## monoclinic barium tin oxide BaSnO2 [P21/c]
DFT-r2SCAN results
energy above hull: 89 meV/atom
cohesive energy: 4.94 eV/atom
density: 6.04 g/cm³
formation energy with spin-orbit coupling: -2.192 eV/atom

## ZnSb2O4 [P42/mbc]
DFT-r2SCAN results
highest polar longitudinal frequency: 717 cm-1

## tetragonal intermetallic BaSr4Ca3 [P4/mmm]
DFT-r2SCAN results
nearest neighbours (Sr–Ca): 4.02 Å
nearest neighbours (Ba–Sr): 4.12 Å

## AlMo4 [I4/m]
DFT-PBEsol results
volume: 15 Å³ per atom

## monoclinic La4N2Te2Se [C2/m]
r2SCAN+rVV10 results
isochoric specific heat at 298 K: 0.225 J/(g K)

## La6GeN4 [Cmcm]
DFT-r2SCAN results
electrons per atom (filled shells, Ge 4p): 2.9
band centre from the Fermi level (filled shells, Ge 4p): -1.55 eV
electrons per atom (filled shells, N 2p): 4.0
band centre from the Fermi level (filled shells, N 2p): -2.70 eV

## rhombohedral Hf2SbTe2 [R-3m]
r2SCAN+rVV10 results
mean interband ε2 from 800 to 2500 nm: 13

## Ru4GeSi [P4/mmm]
rev-vdW-DF2 results
formation energy: 0.1 eV per atom

## rhombohedral BaMg3(CO3)4 [R32], Cl_O center, 9e (0.87, 0, 0.5), under optimal growth conditions for forming this defect
r2SCAN with HSE06 band edges results
formation energy with Fermi level at valence band top (charge +1): -0.17 eV
formation energy with Fermi level at valence band top (charge 0): 3.76 eV
formation energy with Fermi level at valence band top (charge -1): 8.04 eV

## orthorhombic lead bromoiodide (101) surface [Pnma]
r2SCAN+rVV10 results
surface energy: 0.2 J/m²

## InSnI3 [C2/m], (001) surface, 11.6 Å film
DFT-r2SCAN results
surface ionization energy: 5.5 eV

## monoclinic C6H3F3 [C2/c], at 1 GPa
r2SCAN+D3(BJ) results
remark: doubtful
hole mass (harmonic mean over directions): 4.312 m_e

## tetragonal intermetallic YMgGa2 [P4/mmm]
DFT-r2SCAN results
elastic constant (C11): 125 GPa
elastic constant (C12): 20.0 GPa
elastic constant (C13): 42.4 GPa
elastic constant (C33): 140 GPa
elastic constant (C44): 58.3 GPa
elastic constant (C66): 59.2 GPa

## trigonal indium telluride In2Te [P-3m1]
Boltzmann equation in r2SCAN+rVV10 results
mean width of the phonons, as a share of their frequency, in r2SCAN with dispersion forces at 300 K: 6.5 %

## tetragonal intermetallic HfZrRh6 [P4/mmm]
DFT-r2SCAN results
wavelength (dip in reflectance): 520 nm
reflectance (dip in reflectance): 39 %

## monoclinic intermetallic Co2Pt2Ni3 [C2/m], uniaxial strain ∥ [010]: +2.4%
DFT-PBEsol results
net magnetic moment: 0.9 μB per atom

## MgZn3Se4 [P-43m], P substituting for Se, 1 in 16
r2SCAN+D3(BJ)-ATM results
substitution energy: 2.5 eV

## monoclinic Zn4(P2S6)3 [C2/m], As_S center, site multiplicity 4, Wyckoff letter i, coordinates 0.4, 0, 0.12
r2SCAN+rVV10 with HSE06 band edges results
unpaired electrons (charge +1): 0.00
unpaired electrons (charge 0): 1
unpaired electrons (charge -1): 0.00

## TiMo5Ga2 [P-4m2]
DFT-r2SCAN results
wavelength (dip in reflectance): 480 nm
reflectance (dip in reflectance): 56 %

## trigonal Cm2CF2 [P-3m1]
r2SCAN shifted to the HSE06 gap results
refractive index at long wavelengths: 2.70
electronic permittivity: 7.28
refractive index at 589 nm: 3.35
birefringence at long wavelengths: 0.276
birefringence at 589 nm: 0.674
onset of direct absorption at 1 per μm: 1.75 eV

## La2OS2 [Ibam]
DFT-HSE06 results
calculated band gap: 1.9 eV

## rhombohedral intermetallic Ag8Ga6Sn [R-3]
DFT-r2SCAN results
states at Fermi level with spin-orbit coupling: 0.34 per eV per atom

## MgAl2O4 [R3m]
DFT-r2SCAN results
density: 3.597 g/cm³
mean distance to the nearest neighbour: 1.862 Å
lattice constant a: 5.689 Å
lattice constant c: 14.06 Å
shortest distance from Al to another atom: 1.816 Å
experimental value: MgAl2O4 (Fd-3m): density 3.582 g/cm³ (298 K)

## monoclinic Y2C2F [C2/c]
DFT-r2SCAN results
unscreened plasma energy of free electrons: 2.61 eV
least unscreened plasma energy over polarisations: 1.06 eV
lowest plasmon: 13.50 eV
sunlight absorbed by an opaque piece: 62 %
daylight through a 10 nm film: 53 %
width of hyperbolic range: 0.00 eV

## tetragonal calcium nickel ruthenium germanide Ca2Ni4RuGe3 [P-4m2]
DFT-r2SCAN results
net magnetic moment: 0.0 μB per atom

## rhombohedral ScAlCO [R-3m]
the study of doping limits (r2SCAN+rVV10, against HSE06's band edges) results
n-type doping limit below the conduction-band bottom: -0.34 eV
p-type doping limit above the valence-band top: 0.04 eV

## tetragonal intermetallic BaAgGa2Al [I-4m2]
DFT-r2SCAN results
elastic constant (C11): 107 GPa
elastic constant (C12): 22.1 GPa
elastic constant (C13): 40.7 GPa
elastic constant (C33): 88.2 GPa
elastic constant (C44): 43.1 GPa
elastic constant (C66): 28.0 GPa

## triclinic calcium aluminum nitride Ca3Al3N5 [P-1]
DFT-r2SCAN results
depth of the self-trapped hole's level: 0.76 eV
hole self-trapping energy: 0.23 eV

## CuHg2InS4 [Pmn21], In on Cu's site
DFT-HSE06 results
remark: further charges may be stable
transition level above valence band (+2/+1): 0.71 eV
transition level below conduction band (+2/+1): 0.01 eV
transition level above valence band (+1/0): 0.72 eV
transition level below conduction band (+1/0): 0.00 eV

## SeS [C2]
GW (G0W0@r2SCAN) results
calculated band gap: 2.5 eV

## tetragonal hafnium zirconium nitride HfZr4N5 (100) surface [I4/m], ZrN-terminated, with ZrN and HfN beneath
DFT-r2SCAN results
work function: 2.3 eV

## tetragonal chromium tantalum fluoride CrTaF6 (112) surface [I4/mmm], terminated by a half layer of F, with F beneath
DFT-r2SCAN results
surface energy: 0.3 J/m²